Calculated properties

compound	space group	method	result
cubic Laves phase HfZn2	-	DFT (r2SCAN)	states at Fermi level with spin-orbit coupling 0.45 per eV per atom; cohesive energy with spin-orbit coupling 3.27 eV/atom
Ca2BiS	R-3m	r²SCAN+rVV10	states at Fermi level with spin-orbit coupling 0.36 per eV per atom
orthorhombic FrAuGa	Cmce	DFT (r2SCAN)	states at Fermi level with spin-orbit coupling 0.02 per eV per atom
Th5AsS4	Immm	DFT (r2SCAN)	states at Fermi level with spin-orbit coupling 0.61 per eV per atom
hexagonal Sc3AuAl3Si2	P-62m	DFT (r2SCAN)	states at Fermi level with spin-orbit coupling 0.54 per eV per atom
monoclinic La8Au2C	C2/m	DFT (r2SCAN)	states at Fermi level with spin-orbit coupling 0.91 per eV per atom
rhombohedral La8Bi3AsTe4	R-3m	r²SCAN+rVV10	states at Fermi level with spin-orbit coupling 0.47 per eV per atom
tetragonal WCr2Ga	P4/mmm	DFT (r2SCAN)	states at Fermi level with spin-orbit coupling 0.18 per eV per atom
monoclinic PuP2ClO8	C2/m	DFT (r2SCAN)	states at Fermi level with spin-orbit coupling 0.16 per eV per atom
monoclinic CaHf2Zr3N6	C2/m	DFT (r2SCAN)	states at Fermi level with spin-orbit coupling 0.21 per eV per atom; cohesive energy with spin-orbit coupling 6.83 eV/atom
Sc5Sn3	P63/mcm	DFT (r2SCAN)	states at Fermi level with spin-orbit coupling 0.62 per eV per atom
tetragonal HfPd5Zn	P4/mmm	DFT (r2SCAN)	states at Fermi level with spin-orbit coupling 0.35 per eV per atom
monoclinic Sr4AuSn	C2/c	DFT (r2SCAN)	states at Fermi level with spin-orbit coupling 0.68 per eV per atom
tetragonal Hf2ZrIr	P4/mmm	DFT (r2SCAN)	states at Fermi level with spin-orbit coupling 0.81 per eV per atom; cohesive energy with spin-orbit coupling 6.52 eV/atom
monoclinic Ba2Pd6PtSb	C2/m	DFT (r2SCAN)	states at Fermi level with spin-orbit coupling 0.42 per eV per atom
CaPtBi	F-43m	r²SCAN+rVV10	states at Fermi level with spin-orbit coupling 0.58 per eV per atom
AgAu4Zn2Al	R-3m	DFT (r2SCAN)	states at Fermi level with spin-orbit coupling 0.25 per eV per atom
orthorhombic Ti11Rh9Pt4	Cmmm	DFT (r2SCAN)	states at Fermi level with spin-orbit coupling 0.51 per eV per atom; cohesive energy with spin-orbit coupling 5.80 eV/atom
tetragonal Sr2Ir3AgSb4	P-4m2	DFT (r2SCAN)	states at Fermi level with spin-orbit coupling 0.49 per eV per atom
tetragonal Pd2Pt9Zn	P4/mmm	DFT (r2SCAN)	states at Fermi level with spin-orbit coupling 1.28 per eV per atom
Fe7Pt6	R-3m	DFT (r2SCAN)	states at Fermi level with spin-orbit coupling 0.56 per eV per atom; cohesive energy with spin-orbit coupling 5.03 eV/atom
TiTaMoMn	P4mm	DFT (r2SCAN)	states at Fermi level with spin-orbit coupling 1.02 per eV per atom
Y2Ni3AuSi4	P-4m2	DFT (r2SCAN)	states at Fermi level with spin-orbit coupling 0.36 per eV per atom
tetragonal TiV2Ir9	P4/mmm	DFT (r2SCAN)	states at Fermi level with spin-orbit coupling 0.48 per eV per atom; cohesive energy with spin-orbit coupling 6.58 eV/atom